Simulation summary

formula  symmetry  method  visible transmittance T_vis at a film thickness of 10 nm [%]  width of the energy range where the principal components of Re ε differ in sign [eV]  average imaginary part of the interband relative permittivity (800–2500 nm)
InSc2Se4  Cmcm  DFT (r2SCAN)  45  0.22  3.1